DFT results

We ran r2SCAN on MgIrIn (space group Pmmm, no. 47) and found that its partial DOS of Ir 5d states at EF per eV and Ir atom is 0.34, its partial DOS of In 5s states at EF per eV and In atom is 0.020 and its partial DOS of In 5p states at EF per eV and In atom is 0.26.
We ran r2SCAN on V3B4 (space group Immm, no. 71) and found that its elastic shear modulus is 249 GPa, its E-modulus is 582 GPa, its ν is 0.17, its D_calc is 5.51 g/cc, its K is 292 GPa and its universal elastic anisotropy (AU) is 0.09. Experiment gives V3B4 (Immm) a density of 5.5 g/cm³ (given as specific gravity).